[HSE06] InVSe2 in P-6m2: volume = 21.3 Å3/atom
[r2SCAN with HSE06 band edges] modified spinel Mg2SiO4, Mg-on-Si antisite defect, Δμ at the growth limit of lowest defect ΔHf (remark: further charges may be stable): energy of defect formation with the Fermi level at the gap centre = 1.29 eV
[r²SCAN] V2InC in P63/mmc: mean imaginary dielectric constant ε₂ due to interband transitions at wavelengths of 800 to 2500 nm = 24
[r²SCAN] Zr2Ru5AlSi2 in P4/mbm: volume = 15.0 Å3/atom
[r²SCAN] ZnAl10O16 in R3m, temperature: 300 K: κph = 22 W/mK, phonon thermal conductivity of the isotopically pure crystal = 23 W/mK, lattice contribution to the thermal conductivity with 100 nm grains = 11 W/mK, thermal diffusivity due to phonons = 7.6 mm²/s, volumetric specific heat at constant volume = 2.88 MJ/(m³ K), heat-capacity-weighted anharmonic phonon linewidth as a percentage of frequency = 0.78
[r²SCAN] La2Cu3AuGe4 in P-4m2: mean Bader effective charge QB of La = 1.56 e, mean Bader effective charge QB of Cu = -0.23 e, mean Bader effective charge QB of Au = -0.88 e, mean Bader effective charge QB of Ge = -0.39 e
[r²SCAN] Lu6Ni2Sn in Immm, (101) surface plane, ISPIN = 1: electron work function = 3.71 eV
[r²SCAN] Li2GaBO4 in I-4: volume = 8.9 Å3/atom